Calculated properties

Within r²SCAN+rVV10, WTe2 [Pnnm] is found to have a unit cell volume (6 atoms) of 142.4 Å³ and a volume per atom of 23.74 Å³.